DFT results

Calculations on InHS (P-1) with rVV10 yield a volume of 22.6 Å3/atom.